According to r2SCAN meta-GGA, ZnDy (Pm-3m) has a plasma frequency of 4.32 eV, a rms Fermi velocity of 3.87 ×10⁵ m/s, a resistivity times mean free path of 11.4 ×10⁻¹⁶ Ω m² and a spin polarisation of current of -2 %.
According to r2SCAN meta-GGA, Cu2IrBa (R-3m) has a plasma frequency of 3.75 eV, a rms Fermi velocity of 4.91 ×10⁵ m/s, a resistivity times mean free path of 18.2 ×10⁻¹⁶ Ω m², a lowest plasma frequency of 2.36 eV, a highest plasma frequency of 4.28 eV and a resistivity times mean free path along best axis of 13.6 ×10⁻¹⁶ Ω m².
According to r2SCAN meta-GGA, CoMgGe2 (Cmcm) has a plasma frequency of 3.94 eV, a rms Fermi velocity of 5.14 ×10⁵ m/s, a resistivity times mean free path of 17.4 ×10⁻¹⁶ Ω m², a lowest plasma frequency of 3.50 eV, a highest plasma frequency of 4.17 eV and a resistivity times mean free path along best axis of 15.1 ×10⁻¹⁶ Ω m².
At the r2SCAN+rVV10 level, MnIn2Se2S2 (R3m) shows a plasma frequency of 0.47 eV, a rms Fermi velocity of 2.47 ×10⁵ m/s, a resistivity times mean free path of 723 ×10⁻¹⁶ Ω m², a lowest plasma frequency of 0.46 eV, a highest plasma frequency of 0.48 eV and a resistivity times mean free path along best axis of 607 ×10⁻¹⁶ Ω m².